Computed values

We ran r2SCAN+rVV10 on BaCd (Cmcm) and found that its enthalpy of formation is -0.3 eV atom⁻¹. We ran DFT (r2SCAN) on Sr2Au6Ge3 (P-62m, No. 189) and found that its enthalpy of formation is -0.5 eV atom⁻¹. We ran r2SCAN+SOC on Ir2Sn (Pnma, No. 62) and found that its enthalpy of formation is 0.1 eV atom⁻¹. When BaSc3Al8 (P3m1, No. 156) is calculated with rev-vdW-DF2 (remark: doubtful: it includes the strain energy of another functional's geometry), the enthalpy of formation is -0.3 eV atom⁻¹. We ran DFT (r2SCAN) on RhSbO4 (I41md, No. 109) and found that its enthalpy of formation is -1.3 eV atom⁻¹. We ran r2SCAN+rVV10 on RbAg2AsCl8 (P-1, No. 2) and found that its enthalpy of formation is -0.9 eV atom⁻¹. When LaRh6Ge3Si (P-6m2, No. 187) is calculated with DFT (r2SCAN), the enthalpy of formation is -0.9 eV atom⁻¹. When Yb5CuSn3 (P63/mcm, No. 193) is calculated with DFT (r2SCAN), the enthalpy of formation is -0.6 eV atom⁻¹. When In2Ga3N5 (P42/mmc, No. 131) is calculated with DFT (r2SCAN), the enthalpy of formation is -0.2 eV atom⁻¹. When La4Ti9Si4O30 (C2/m, No. 12) is calculated with DFT (r2SCAN), the enthalpy of formation is -3.4 eV atom⁻¹. When AgZn7 (Fm-3m, No. 225) is calculated with DFT (r2SCAN), the enthalpy of formation is 0.0 eV atom⁻¹.